Calculations on Cr1 S1 Se1 (space group P6$_3$mc, hexagonal) (at 600 K) with r²SCAN+rVV10 yield a phonon frequency at which cumulative κ$_{lat}$ reaches 50% of the total of 73 cm⁻¹ and a phonon frequency at which cumulative κ$_{lat}$ reaches 90% of the total of 129 cm⁻¹.
Calculations on F1 O4 Rh1 S1 (space group P$\bar{1}$, triclinic) (at 300 K) with DFT (r2SCAN) yield a phonon frequency at which cumulative κ$_{lat}$ reaches 50% of the total of 60 cm⁻¹ and a phonon frequency at which cumulative κ$_{lat}$ reaches 90% of the total of 186 cm⁻¹.
Calculations on B1 O3 Rh1 (space group R$\bar{3}$c, rhombohedral) (at 300 K) with DFT (r2SCAN) yield a phonon frequency at which cumulative κ$_{lat}$ reaches 50% of the total of 120 cm⁻¹ and a phonon frequency at which cumulative κ$_{lat}$ reaches 90% of the total of 220 cm⁻¹.
Calculations on Li2 Ni1 O8 W2 (space group P$\bar{1}$, triclinic) (at 600 K) with r²SCAN+U yield a phonon frequency at which cumulative κ$_{lat}$ reaches 50% of the total of 68 cm⁻¹ and a phonon frequency at which cumulative κ$_{lat}$ reaches 90% of the total of 328 cm⁻¹.
With r²SCAN+rVV10, we obtain for RhOF (space group Pmmn) (at 600 K) a phonon frequency at which cumulative κ$_{lat}$ reaches 50% of the total of 125 cm⁻¹ and a phonon frequency at which cumulative κ$_{lat}$ reaches 90% of the total of 231 cm⁻¹.
Calculations on C2 Ca1 Mn1 O6 (space group R$\bar{3}$, rhombohedral) (at 300 K) with r²SCAN+U yield a phonon frequency at which cumulative κ$_{lat}$ reaches 50% of the total of 79 cm⁻¹ and a phonon frequency at which cumulative κ$_{lat}$ reaches 90% of the total of 202 cm⁻¹.
Calculations on Cu3AsSe2S2 (space group C2) (at 300 K) with DFT (r2SCAN) yield a phonon frequency at which cumulative κ$_{lat}$ reaches 50% of the total of 31 cm⁻¹ and a phonon frequency at which cumulative κ$_{lat}$ reaches 90% of the total of 73 cm⁻¹.
With DFT (r2SCAN), we obtain for O6 Sb1 Sc1 Zn2 (space group R3, rhombohedral) (at 300 K) a phonon frequency at which cumulative κ$_{lat}$ reaches 50% of the total of 60 cm⁻¹ and a phonon frequency at which cumulative κ$_{lat}$ reaches 90% of the total of 214 cm⁻¹.
Calculations on SrAgSeF (space group P4/nmm) (at 300 K) with DFT (r2SCAN) yield a phonon frequency at which cumulative κ$_{lat}$ reaches 50% of the total of 77 cm⁻¹ and a phonon frequency at which cumulative κ$_{lat}$ reaches 90% of the total of 262 cm⁻¹.
With DFT (r2SCAN), we obtain for B3 Ca4 O10 Y1 (space group Cm, monoclinic) (at 300 K) a phonon frequency at which cumulative κ$_{lat}$ reaches 90% of the total of 282 cm⁻¹.
Calculations on Ba2 O10 Ru3 (space group C2/m, monoclinic) (at 600 K) with DFT (r2SCAN) yield a phonon frequency at which cumulative κ$_{lat}$ reaches 50% of the total of 53 cm⁻¹ and a phonon frequency at which cumulative κ$_{lat}$ reaches 90% of the total of 362 cm⁻¹.
With DFT (r2SCAN), we obtain for Bi1 O6 Pt1 Sb1 (space group P$\bar{3}$1c, trigonal) (at 300 K) a phonon frequency at which cumulative κ$_{lat}$ reaches 50% of the total of 58 cm⁻¹ and a phonon frequency at which cumulative κ$_{lat}$ reaches 90% of the total of 161 cm⁻¹.